First-principles data

Calculations on Fr2CeAg2Te4 [C2/m] with r2SCAN+rVV10 yield a barycentre of the filled part of the Te 5s band referenced to the valence band edge E_v of -10.67 eV, an occupation n_5p per Te atom of 4.7 and a barycentre of the filled part of the Te 5p band referenced to the valence band edge E_v of -1.98 eV.